First-principles data

compound & space group & system & theory & plasma energy in r2SCAN [eV] \\
\hline
tetragonal Pd2AgHg & I4/mmm, No. 139 & spin-orbit: if heavy & the bands' velocities (r2SCAN, with PBEsol's spin-orbit correction) & 6.24 \\
Hf6IrSb2 & P-62m & - & the bands' velocities (r2SCAN, with PBEsol's spin-orbit correction) & 3.47 \\
orthorhombic NaIrO3 & Cmcm, No. 63 & - & the bands' velocities (r2SCAN, with PBEsol's spin-orbit correction) & 2.30 \\